First-principles data

Calculations on TaIrSi (tantalum iridium silicide) (Pnma, #62) with DFT-r2SCAN yield an ε″ (interband, 3 eV) of 18 and an ε″ (interband, 5 eV) of 9.6.

With DFT-r2SCAN, we obtain for Ag1 F6 Te1 (P3̄1c, #163) an incompressibility of 6 GPa.